DFT results

Compound, Space group, Method, Result
NiCu, "Pm-3m, cubic", r²SCAN, unit cell volume (2 atoms) 21.89 Å³
Cs2ZnSnTe2Se2, "C2, monoclinic", r²SCAN, cell volume 579.4 Å³; number of atoms in the cell 16
Cs2CoAuI6, "Fmmm, orthorhombic", r2SCAN+U+rVV10, unit cell volume (40 atoms) 1565 Å³
rocksalt indium(III) nitride, "Fm-3m, cubic", GAM, unit cell volume 107.0 Å³; number of atoms in the cell 8
W4S7Se, P3m1, MACE-MPA-0+D3(BJ) (machine-learned potential), unit cell volume (12 atoms) 218.4 Å³
GaSbF6, "C2/m, monoclinic", r²SCAN, unit cell volume 247.0 Å³; number of atoms in the cell 16
CrMnRuSb, F-43m, PET-OMat-S (machine-learned potential), unit cell volume (16 atoms) 237.0 Å³
YCo6P4, P-6m2, r²SCAN, unit cell volume (11 atoms) 128.9 Å³